DFT results

AgTaO2F2 in P2_1/m by r2SCAN => average volume of silver atoms by Bader partitioning 18.8 Å³, average volume of tantalum atoms by Bader partitioning 9.5 Å³, average volume of oxygen atoms by Bader partitioning 14.5 Å³, average volume of fluorine atoms by Bader partitioning 14.4 Å³
ScMg14Zn in P4/mmm by r2SCAN => average volume of scandium atoms by Bader partitioning 18.9 Å³, average volume of magnesium atoms by Bader partitioning 21.0 Å³, average volume of zinc atoms by Bader partitioning 37.9 Å³
BiScSe3 in R3m by r²SCAN+rVV10 => average volume of scandium atoms by Bader partitioning 11.1 Å³, average volume of bismuth atoms by Bader partitioning 23.6 Å³, average volume of selenium atoms by Bader partitioning 32.5 Å³
CaZrSe3 in P63/mmc by r²SCAN+rVV10 => average volume of calcium atoms by Bader partitioning 17.5 Å³, average volume of zirconium atoms by Bader partitioning 12.8 Å³, average volume of selenium atoms by Bader partitioning 34.1 Å³
KCaHF2 in P4/mmm by r2SCAN => average volume of potassium atoms by Bader partitioning 22.1 Å³, average volume of calcium atoms by Bader partitioning 12.1 Å³, average volume of hydrogen atoms by Bader partitioning 16.2 Å³, average volume of fluorine atoms by Bader partitioning 17.9 Å³
MgRh4Ga3 in Pmmm by r2SCAN => average volume of magnesium atoms by Bader partitioning 4.9 Å³, average volume of rhodium atoms by Bader partitioning 17.8 Å³, average volume of gallium atoms by Bader partitioning 11.1 Å³
Cs2CaTa6Cl18 in R-3 by r2SCAN => average volume of cesium atoms by Bader partitioning 36.4 Å³, average volume of calcium atoms by Bader partitioning 13.8 Å³, average volume of tantalum atoms by Bader partitioning 13.8 Å³, average volume of chlorine atoms by Bader partitioning 28.2 Å³
AgPtSbO6 in P-31c by r2SCAN => average volume of silver atoms by Bader partitioning 14.6 Å³, average volume of platinum atoms by Bader partitioning 11.9 Å³, average volume of antimony atoms by Bader partitioning 9.3 Å³, average volume of oxygen atoms by Bader partitioning 12.2 Å³
Sr2Ge2Bi in Cmmm by r²SCAN+rVV10 => average volume of strontium atoms by Bader partitioning 20.4 Å³, average volume of germanium atoms by Bader partitioning 28.7 Å³, average volume of bismuth atoms by Bader partitioning 44.2 Å³
Pr2Rh3Si in R-3m by r2SCAN => average volume of praseodymium atoms by Bader partitioning 18.5 Å³, average volume of rhodium atoms by Bader partitioning 19.3 Å³, average volume of silicon atoms by Bader partitioning 15.3 Å³
MgCu7 in Fm-3m by r2SCAN => average volume of magnesium atoms by Bader partitioning 5.0 Å³, average volume of copper atoms by Bader partitioning 13.1 Å³
La2Rh5Ga2Sn in P4/mbm by r2SCAN => average volume of lanthanum atoms by Bader partitioning 19.4 Å³, average volume of rhodium atoms by Bader partitioning 19.5 Å³, average volume of gallium atoms by Bader partitioning 12.2 Å³, average volume of tin atoms by Bader partitioning 20.0 Å³
La2Rh in Cmcm by r2SCAN => average volume of lanthanum atoms by Bader partitioning 27.8 Å³, average volume of rhodium atoms by Bader partitioning 32.0 Å³
Mg5In6Ga in Immm by r2SCAN => average volume of magnesium atoms by Bader partitioning 8.1 Å³, average volume of indium atoms by Bader partitioning 34.1 Å³, average volume of gallium atoms by Bader partitioning 25.5 Å³
cubic K2SnBr6 by r²SCAN+rVV10 => average volume of potassium atoms by Bader partitioning 23.8 Å³, average volume of tin atoms by Bader partitioning 14.2 Å³, average volume of bromine atoms by Bader partitioning 37.9 Å³
VCrP2 in Pmc2_1 by r2SCAN => average volume of vanadium atoms by Bader partitioning 9.7 Å³, average volume of chromium atoms by Bader partitioning 9.9 Å³, average volume of phosphorus atoms by Bader partitioning 18.5 Å³
TaNb5W6 in Immm by r2SCAN => average volume of tantalum atoms by Bader partitioning 15.0 Å³, average volume of niobium atoms by Bader partitioning 14.2 Å³, average volume of tungsten atoms by Bader partitioning 19.2 Å³
MgAl2Te4 in I-4 by r²SCAN+rVV10 => average volume of magnesium atoms by Bader partitioning 7.7 Å³, average volume of aluminum atoms by Bader partitioning 8.5 Å³, average volume of tellurium atoms by Bader partitioning 50.2 Å³
TlCdO(PO4) in C2/c by r2SCAN => average volume of thallium atoms by Bader partitioning 15.4 Å³, average volume of cadmium atoms by Bader partitioning 15.6 Å³, average volume of phosphorus atoms by Bader partitioning 2.9 Å³, average volume of oxygen atoms by Bader partitioning 14.3 Å³
TiO in P1 by r²SCAN+U => average volume of titanium atoms by Bader partitioning 10.2 Å³, average volume of oxygen atoms by Bader partitioning 11.2 Å³
C20H32O2Si4 in P-1 by r²SCAN+rVV10 => average volume of hydrogen atoms by Bader partitioning 7.2 Å³, average volume of silicon atoms by Bader partitioning 4.0 Å³, average volume of carbon atoms by Bader partitioning 13.2 Å³, average volume of oxygen atoms by Bader partitioning 18.7 Å³
Sr2PdAu3 in Pmm2 by r2SCAN => average volume of strontium atoms by Bader partitioning 18.9 Å³, average volume of palladium atoms by Bader partitioning 25.7 Å³, average volume of gold atoms by Bader partitioning 29.0 Å³
La2IrAgAu in P4/nmm by r2SCAN => average volume of lanthanum atoms by Bader partitioning 22.5 Å³, average volume of iridium atoms by Bader partitioning 32.6 Å³, average volume of silver atoms by Bader partitioning 20.1 Å³, average volume of gold atoms by Bader partitioning 28.4 Å³
AgZn15 in P-6m2 by r2SCAN => average volume of silver atoms by Bader partitioning 17.4 Å³, average volume of zinc atoms by Bader partitioning 14.0 Å³
Hf3Co2Ru in P4/mmm by r2SCAN => average volume of hafnium atoms by Bader partitioning 13.7 Å³, average volume of cobalt atoms by Bader partitioning 17.7 Å³, average volume of ruthenium atoms by Bader partitioning 21.0 Å³
Rb3MoH7 in Fmm2 by r2SCAN => average volume of rubidium atoms by Bader partitioning 28.6 Å³, average volume of molybdenum atoms by Bader partitioning 15.8 Å³, average volume of hydrogen atoms by Bader partitioning 11.8 Å³
In4Sn4Bi3 in P-1 by r²SCAN+rVV10 => average volume of indium atoms by Bader partitioning 25.9 Å³, average volume of tin atoms by Bader partitioning 28.2 Å³, average volume of bismuth atoms by Bader partitioning 31.8 Å³
Hf3Se4 in C2/m by r2SCAN => average volume of hafnium atoms by Bader partitioning 14.7 Å³, average volume of selenium atoms by Bader partitioning 27.4 Å³
C16H12Cl4N2 in P21/c by r²SCAN+rVV10 => average volume of carbon atoms by Bader partitioning 9.8 Å³, average volume of hydrogen atoms by Bader partitioning 6.6 Å³, average volume of nitrogen atoms by Bader partitioning 14.0 Å³, average volume of chlorine atoms by Bader partitioning 28.6 Å³
Sr2Pd4SnBi3 in P-4m2 by r²SCAN+rVV10 => average volume of strontium atoms by Bader partitioning 20.3 Å³, average volume of palladium atoms by Bader partitioning 23.6 Å³, average volume of tin atoms by Bader partitioning 25.4 Å³, average volume of bismuth atoms by Bader partitioning 28.3 Å³
AuZn13 in C2/m by r2SCAN => average volume of gold atoms by Bader partitioning 20.4 Å³, average volume of zinc atoms by Bader partitioning 14.3 Å³
YSn4 in Imma by r2SCAN => average volume of yttrium atoms by Bader partitioning 17.5 Å³, average volume of tin atoms by Bader partitioning 29.0 Å³